Simulation summary

Formula & Symmetry & Functional & Calculated excess of a free layer's least direct gap over its band gap [eV] & Depth of a free layer's highest filled level below the vacuum's [eV] & Step in the vacuum level across a free layer [eV] & Calculated excess of a free layer's band gap over the crystal's [eV] \\
\hline
rhombohedral BiSbTeSe$_{2}$ & R3m, no. 160 & rev-vdW-DF2 & 0.30 & 5.60 & 0.39 & 0.51 \\